Bi6UO12 in R-3 was studied in r2SCAN, where its formation enthalpy equals -1.74 eV per atom.
Within PBEsol, tetragonal CoRhYP₂ in I4̄m2 (remark: not the ground state) is found to have a lowest zone-center optical phonon frequency (negative if imaginary) of 128.2 cm-1.
tetragonal CuNi₂Sc₂ in P4/mbm was studied in r2SCAN, where its interband contribution to ε_2 at 0.5 eV equals 78, its interband contribution to ε_2 at 0.75 eV equals 48, its interband contribution to ε_2 at 1 eV equals 32, its interband contribution to ε_2 at 1.25 eV equals 26, its interband contribution to ε_2 at 1.5 eV equals 24 and its interband contribution to ε_2 at 2 eV equals 21.
orthorhombic Ni₃MgLa₃ in Cmcm was studied in r2SCAN, where its CIELAB lightness equals 80, its CIELAB a* equals -1, its b* coordinate in CIELAB colour space equals -1 and its metric chroma C*_ab equals 2.
tetragonal Fe₂MnF₆ in P4₂/mnm was studied in r2SCAN+U, where its energy above hull (E_hull) equals 2 meV atom⁻¹ and its volumetric mass density equals 4.12 g cm⁻³.
Within rVV10, monoclinic SbPTeSe₂ in Cm is found to have a cell volume per atom of 28.3 Å³ per atom.
Within PBEsol, MgZnIn2Si2N6 in P1 is found to have a mean interatomic distance between magnesium and its 4 nearest neighbouring atoms of 2.083 Å.
orthorhombic Al₄BaO₇ in Pnma was studied in r2SCAN, where its per-axis rms displacement of Ba atoms from equilibrium at 0 K equals 0.045 Å, its per-axis rms displacement of Al atoms from equilibrium at 0 K equals 0.045 Å and its per-axis rms displacement of O atoms from equilibrium at 0 K equals 0.060 Å.
O_N in cubic antiperovskite BiSr₃N was studied in HSE06, where its donor level (+/0) above E_v equals 0.92 eV and its donor ionization energy (+/0) equals 0.00 eV.
Interstitial Li in ferroelectric LiTaO3 in R3c was studied in r2SCAN with HSE06 band edges (remark: further charges may be stable), where its number of unpaired electrons per defect of charge +1 equals 0.00 and its number of unpaired electrons per defect of charge 0 equals 1.
orthorhombic MoLi₃O₄ in Pmmn was studied in r2SCAN+U, where its Mo 4d orbital occupancy per atom equals 3.6, its centre of gravity of the occupied Mo 4d states with respect to the top of the valence band equals -5.22 eV, its O 2p orbital occupancy per atom equals 5.1 and its centre of gravity of the occupied O 2p states with respect to the top of the valence band equals -4.07 eV.
orthorhombic silver aluminium telluride in Pmn2₁ ((100) biaxial strain, ε = +0.8%) was studied in PBEsol, where its DOS within ~0.2 eV of E_F equals 0.027 states/eV per atom, its energy difference ΔE with respect to the unstrained lattice equals 0.827 meV atom⁻¹ and its average in-plane stress (σ_xx + σ_yy)/2 (tensile > 0) equals 0.553 GPa.
Within r2SCAN shifted to the HSE06 gap, 2H-NbLiS₂ in P6₃/mmc is found to have an ordinary index n_o at 589 nm (E ⊥ c) of 5.08 and a refractive index for 589 nm light polarised parallel to the c-axis of 3.12.
Within r2SCAN+rVV10 shifted to the HSE06 gap, Rb2SmAcSe4 in P2/m is found to have a refractive index along c* at a wavelength of 589 nm of 2.25, an index of refraction along b at a wavelength of 589 nm of 2.40 and a n_a(589 nm) of 2.40.
orthorhombic zirconium(IV) nitride was studied in derived from AMSET without the carriers' screening of phonons (r2SCAN's bands fitted to HSE06's, with spin-orbit coupling), and from the phonons' Boltzmann equation (r2SCAN), where its figure of merit zT at 600 K and optimal hole doping, with κ_l scaled from its 300 K value equals 0.073.
epitaxial Ba0.75Sr0.25O on Si(001), with 6 added O atoms was studied in r2SCAN+rVV10 (remark: an idealized interface; not checked against measurements), where its inverse interfacial capacitance density at fixed ionic positions equals 11.7 m²/F and its added EOT (electronic response only) equals 4.0 Å.
P-3m1 ZrS2(0001) on I-42m Cu2CdSnTe4(001) was studied in r2SCAN+rVV10 with HSE06 band edges, where its valence-band offset (film minus the substrate) equals -1.23 eV and its conduction-band offset (film minus the substrate) equals -0.0762 eV.
monoclinic SnNiSbO₆ in C2/c was studied in r2SCAN+U, where its shear modulus equals 70.2 GPa, its modulus of elasticity in tension equals 181 GPa, its ν equals 0.29, its volumetric mass density equals 6.34 g cm⁻³, its inverse volume compressibility equals 133 GPa and its universal anisotropy factor A_U equals 0.68.
Within r2SCAN, Ta10Al6B in P-31m is found to have a shear modulus of 104 GPa, a modulus of elasticity in tension of 263 GPa, a ν of 0.27, a volumetric mass density of 11.9 g cm⁻³, an inverse volume compressibility of 190 GPa and a universal anisotropy factor A_U of 0.36.
Ag5Al2 in C2/c was studied in r2SCAN, harmonic, where its highest phonon frequency calculated with r2SCAN equals 252 cm-1, its lowest wavenumber of the cell-doubling phonons calculated with r2SCAN (negative if imaginary) equals 38 cm-1 and its r2SCAN upper-to-lower edge frequency ratio of the lowest phonon band gap (1 if no gap) equals 1.079.
Within HSE06 + spin-orbit coupling, the CdTe/HgCdTe (31.25% Hg) interface (substrate: CdTe(110)) is found to have a conduction-band offset (second layer minus the first layer) of -0.403 eV, a valence-band offset (first layer minus the second layer) of -0.167 eV, a theoretical bandgap of the first layer of 1.266 eV and a theoretical bandgap of the second layer of 0.696 eV.
monoclinic Na₂Cr₂O₇·2H₂O in P2₁ was studied in r2SCAN + spin-orbit coupling, where its electronic band gap at the r2SCAN+SOC level equals 3.07 eV.
brannerite-type manganese metavanadate in C2/m was studied in r2SCAN+U, where its phonon cut-off frequency ν_max equals 947 cm-1, its frequency of the uppermost LO branch as q → 0 equals 947 cm-1, its average phonon frequency equals 394 cm-1, its Debye characteristic temperature from the first moment of the phonon spectrum equals 755 K, its largest phonon band gap equals 0 cm-1 and its phonon zero-point energy E_ZP equals 73.2 meV atom⁻¹.
trigonal ordered Nb₀.₅Ta₀.₅SiC₂ in P3m1 (-2.4% [112̄0] uniaxial strain, lateral dimensions fixed) was studied in PBEsol, where its lowest zone-center optical phonon frequency (negative if imaginary) equals 70.47 cm-1.